Simulation summary

formula, space group, method, result
MnFePt6, P4/mmm, DFT-LDA, volume of the conventional unit cell 112.8 Å³; number of formula units Z 1
orthorhombic In₃Zn₃La₃Eu₂Ca, Imm2, DFT (r2SCAN), volume of the conventional unit cell 687.2 Å³; number of formula units Z 2; volume per atom 28.63 Å³
NH4P, P21/c, r²SCAN+D4, volume of the conventional unit cell (Z = 4) 263.8 Å³
trigonal AlPSiSe, P3m1, PBEsol+D3(BJ), volume of the conventional unit cell (Z = 1) 84.48 Å³; volume per atom 21.12 Å³
GaAlS3, R-3, PBEsol+D3(BJ), volume of the conventional unit cell (hexagonal axes) 521.0 Å³; number of formula units Z 6; volume per atom 17.37 Å³
tetragonal AgIrSc₂C, P4/mmm, DFT (r2SCAN), volume of the conventional unit cell (Z = 1) 81.75 Å³; volume per atom 16.35 Å³
Mn3SnC, Pm-3m, optB86b-vdW, volume of the conventional unit cell (5 atoms) 58.00 Å³; volume per atom 11.60 Å³
KCuPu2Cl8, P-1, r²SCAN+rVV10, volume of the conventional unit cell (12 atoms) 323.5 Å³
tetragonal AlCuSiSe₄, I4̄, PET-OMat-S (machine-learned potential), volume of the conventional unit cell 325.7 Å³; number of formula units Z 2
monoclinic SnBa₂CsS₄Cl, P2₁/c, rev-vdW-DF2, volume of the conventional unit cell 1106 Å³; number of atoms in the cell 36
hexagonal Tl₂CoTh₆, P6̄2m, DFT (r2SCAN), volume of the conventional unit cell 257.8 Å³; number of atoms in the cell 9
orthorhombic W₅Sc, Cmmm, PET-OMAD-S (machine-learned potential), volume of the conventional unit cell 193.4 Å³; number of formula units Z 2; volume per atom 16.12 Å³